* trigonal CsSb(PO4)2 [P-3, no. 147]: r2SCAN isochoric specific heat at 298 K 0.448 J/(g K)
* BaY2CoO5 [Pnma], (100) surface, ending in 2 O over Y: r2SCAN+U computed gap at face 2.34 eV
* Rb3Zn2NiF9 [P-3m1]: r2SCAN+U energy above hull 2 meV/atom, density 4.97 g/cm³
* PtAu2In [I-4m2]: LDA volume 16.8 Å³ per atom
* L12 TaRh3: PBEsol + SOC superconducting temperature at other mu star (0.10) 0.00 K, superconducting temperature at other mu star (0.16) 0.00 K
* Ag3GeO4 [C2]: r2SCAN density 6.55 g/cm³, energy above competing phases 93 meV/atom, cohesive energy 3.67 eV/atom, states at Fermi level 0.32 per eV per atom
* orthorhombic Mg2CdHg2Te5 [C222, no. 21]: HSE06 volume 34.7 Å³ per atom
* beta-CaP2O6 (001) surface, O termination above PO2 and O: r2SCAN surface energy 0.54 J/m²
* hexagonal AgCrSe2 [P63/mmc, no. 194]: r2SCAN + SOC orbital moments (spins along a, Se) 0.002 μB
* cubic LaYPdAg [F-43m, no. 216]: r2SCAN permittivity at 633 nm (ε1) 1.4, permittivity at 633 nm (ε2) 11
* tetragonal Hf2SnBi3 [P-4m2, no. 115]: r2SCAN+SOC density of states within about 0.4 eV of the Fermi level 0.401 states/eV per atom
* TiCu2P2 [P-3m1]: r2SCAN mean Bader basin volume (Ti) 9.9 Å³, mean Bader basin volume (Cu) 11.8 Å³, mean Bader basin volume (P) 18.9 Å³
* monoclinic Li2Tl2STe3 [C2, no. 5], (001)-plane biaxial strain: +1%: evGW@r2SCAN computed band gap 1.64 eV
* triclinic C10H15CaNO9P2 [P-1, no. 2]: r2SCAN+rVV10 electron mass (at 4° from b) 2.1 m_e, electron mass (at 8° from the normal to the bc plane) 15 m_e
* monoclinic K3Cd2SbO6 [C2/m, no. 12], fluorine substitutional on oxygen, Wyckoff position 4i (0.27, 0, 0.69), at the chemical potential limit that most favours the defect: r2SCAN with HSE06 band edges (remark: further charges may be stable) formation energy with Fermi level at valence band top (charge +1) -1.53 eV, formation energy with Fermi level at valence band top (charge -1) 4.91 eV
* FexMn1−xPd (x = 0.5) [P4/mmm, no. 123], substitutionally disordered alloy: r2SCAN volume 14.4 Å³ per atom
* tetragonal In2MoO6 [P42/mnm, no. 136], vanadium substitutional on indium: r2SCAN with HSE06 band edges (remark: further charges may be stable; Its formation energy is below zero at every Fermi level, so either the crystal takes up this defect in bulk, or a competing phase that would limit it isn't listed) zero phonon line (hole capture at charge +1) 2.11 eV, relaxation energy (hole capture at charge +1) 0.76 eV, mean phonon energy (hole capture at charge +1) 62 meV, lower bound on the Huang Rhys factor (hole capture at charge +1) 12.3, classical barrier to nonradiative capture (hole capture at charge +1) 0.59 eV, emission peak if radiative (hole capture at charge +1) 1.35 eV
* rhombohedral CaIn2N2 [R-3m, no. 166]: r2SCAN energy of formation -0.57 eV per atom
* tetragonal NdCu2Si2 [I4/mmm, no. 139]: r2SCAN bulk modulus 120 GPa
* Pmn21 Cu2ZnSiS4(110) on I4/mmm Ca4P2O(001), fit 2: r2SCAN+rVV10 with HSE06 band edges valence offset (film less substrate) -0.803 eV, conduction offset (film less substrate) -0.139 eV
* trigonal Zr2PdLi3Al2 [P3m1, no. 156]: PBEsol energy of formation -0.15 eV per atom
* trigonal Ba3SrNb2O9 [P-3m1, no. 164]: r2SCAN mean electron mass 1.00 electron masses
* rhombohedral Zn5Se4S [R3m, no. 160]: r2SCAN electronic permittivity 6.21, ionic permittivity 3.13, refractive index 2.49, birefringence 0.003, reflectance below the gap 0.183, electronic polarisability 33.5 Å³ per formula unit
* tetragonal In2Se2S (101) surface [I41md, no. 109]: r2SCAN+rVV10 surface energy 0.50 J/m²